Calculated properties

Task: estimate the r²SCAN with the gap of HSE06, with independent particles result for Sr₂La₃Nb₃O₁₄ (C2) (gap: HSE06, wavelength: 193, period: 100, width: 30, height: 150).
Answer: refractive index n of the film at 193 nm 2.38 and extinction coefficient k of the film at 193 nm 1.16